Simulation summary

| Formula | Space group | Theory | Result |
|---|---|---|---|
| monoclinic ordered In<sub>0.125</sub>Ga<sub>0.375</sub>Al<sub>0.5</sub>As | C2 | PET-OMAD-S (machine-learned potential) | volume of the conventional unit cell (32 atoms) 751.6 Å³ |
| tetragonal Cu-Ag compound Cu<sub>4</sub>Ag<sub>5</sub> | I4/mmm | SevenNet-0 (machine-learned potential) | volume of the conventional unit cell 276.2 Å³; number of formula units Z 2 |